First-principles data

DFT-r2SCAN gives Hf$_2$NbC$_3$ (Pnma, No. 62) an energy above hull of 5 meV/atom, a cohesive energy of 7.95 eV/atom, a states at Fermi level of 0.24 per eV per atom, an unenhanced Sommerfeld coefficient of 3.36 mJ/(mol K²), a density of 11.18 g/cm³ and a formation energy with spin-orbit coupling of -0.949 eV/atom.